Simulation summary

At the DFT-r2SCAN level, TlNiO₃ in Pnma, orthorhombic shows a net spin moment of 0.2 μB/atom.

At the DFT-r2SCAN level, HfRhGa₂ in Cmcm, orthorhombic shows a net spin moment of 0.0 μB/atom.

At the r2SCAN+U+rVV10 level, CrCl2F in Immm shows a net spin moment of 0.0 μB/atom.

At the r2SCAN+rVV10 level, Cs₃IrBr₇ in P4/mbm, tetragonal shows a net spin moment of 0.0 μB/atom.

At the r2SCAN+U+rVV10 level, CoMn₂O₆ in Cmce, orthorhombic shows a net spin moment of 0.8 μB/atom.

At the r2SCAN+U level, TiSn₂V₃(PO₄)₆ in P1, triclinic shows a net spin moment of 0.1 μB/atom.

According to DFT-r2SCAN, NiPd₄Al in Cmmm, orthorhombic has a net spin moment of 0.0 μB/atom.

According to DFT-r2SCAN, PtFe₄Ni₃ in C2, monoclinic (ε = +4.5% along [100], all other strain components zero) has a net spin moment of 1.8 μB/atom.

At the HSEsol level, ordered Mg₀.₅Cd₀.₅O in Pna2₁, orthorhombic shows a net spin moment of 0.0 μB/atom.

According to r2SCAN+U, Ca₃LaTi₄O₁₂ in Pm, monoclinic has a net spin moment of 0.1 μB/atom.

At the r2SCAN+U level, InAlVF₆ in P312, trigonal shows a net spin moment of 0.3 μB/atom.

At the r2SCAN+U level, Ba₂PbPuO₆ in Fm3̄m, cubic shows a net spin moment of 0.4 μB/atom.